P4/nmm WO3(001) on Fd-3m MgSc2S4(100) | r2SCAN+rVV10 with HSE06 band edges | valence offset (film less substrate): -2.33 eV | conduction offset (film less substrate): -3.27 eV
cubic BaS(100) grown on cubic BaSe(100) | r2SCAN+rVV10 with HSE06 band edges | valence offset (film less substrate): -0.742 eV | conduction offset (film less substrate): -0.344 eV
P42/mnm GeO2(100) on P4/nmm ThOTe(001) | r2SCAN+rVV10 with HSE06 band edges | valence offset (film less substrate): -3.70 eV | conduction offset (film less substrate): -0.49 eV
cubic AlAs(110) grown on tetragonal CuAlSe2(110), coincidence cell 3 | HSE06 hybrid DFT (remark: this method missed its lab check) | valence offset (film less substrate): 0.24 eV | conduction offset (film less substrate): -0.09 eV
monoclinic Ta2O5(100) grown on orthorhombic MgSiN2(010) | r2SCAN+rVV10 with HSE06 band edges | valence offset (film less substrate): -0.60 eV | conduction offset (film less substrate): -1.50 eV
Fd-3m ZnAl2S4(111) on Pmn21 Cu2ZnSiS4(010) | r2SCAN+rVV10 with HSE06 band edges | valence offset (film less substrate): -0.554 eV | conduction offset (film less substrate): 0.159 eV
rhombohedral ZnPtF6(01-12) grown on rhombohedral RbLuSe2(10-14) | r2SCAN+rVV10 with HSE06 band edges | valence offset (film less substrate): -3.12 eV | conduction offset (film less substrate): -1.50 eV
cubic CuBr(110) grown on tetragonal CuInS2(110) | r2SCAN+rVV10 with dielectric-dependent hybrid r2SCAN band edges (remark: this method missed its lab check) | valence offset (film less substrate): -0.86 eV | conduction offset (film less substrate): 0.66 eV